monoclinic Sr₂Ni₅Si₄ (#12) by DFT-r2SCAN -> formation energy -0.57 eV/atom
orthorhombic RuNiCu₅Al (#25) by DFT-PBEsol -> volume 11.8 Å³/atom
cubic Zr₄Rh₇Ga₆ (#229) by DFT-r2SCAN -> plasma frequency 3.03 eV, rms Fermi velocity 2.57 ×10⁵ m/s, resistivity times mean free path 14.7 ×10⁻¹⁶ Ω m²
Y3AlO6 (R-3), holes by HSE06+SOC -> Seebeck coefficient at 300 K (doping 1e+18 per cm³) 696 μV/K, Seebeck coefficient at 300 K (doping 1e+19 per cm³) 497 μV/K, Seebeck coefficient at 300 K (doping 1e+20 per cm³) 300 μV/K, Seebeck coefficient at 300 K (doping 1e+21 per cm³) 113 μV/K
orthorhombic HfCuAu₂ (#59) by DFT-r2SCAN -> states at Fermi level with spin-orbit coupling 0.39 per eV per atom
cubic BaMoO₃(100)/TaN(112̄0) (P6̄2m) junction by r2SCAN+rVV10 -> shortest distance across 2.01 Å
InSnF7 (P21/c) by DFT-r2SCAN -> bulk over shear modulus 1.55, longitudinal sound speed 4.65 km/s, transverse sound speed 2.74 km/s, mean sound speed 3.03 km/s, Debye temperature 381 K, minimum lattice thermal conductivity 1.0 W/(m K)
rhombohedral KAg₂AsCl₆ (#148) by DFT (LDA) -> mean electron effective mass 0.95 m_e